{"compound": "Al2CdW", "space_group": "I4/mmm, No. 139", "method": "r2SCAN+SOC", "conventional cell volume (Z = 2) [Å³]": 129.8}